monoclinic LuCCl in C2/m, #12 was studied in r2SCAN+rVV10, where its cell volume V (Z = 4) equals 220.4 Å³ and its volume per atom equals 18.37 Å³.